First-principles data

[a learned potential, Reuss's bound at 300 K, on a structure that the potential relaxed and DFT didn't] YAlTeO6 (space group P312, No. 149): KR (300 K, MLIP) = 162.7 GPa
[a learned potential, Reuss's bound at 300 K, on a structure that the potential relaxed and DFT didn't] CaMgNi4 (space group F-43m): KR (300 K, MLIP) = 99.7 GPa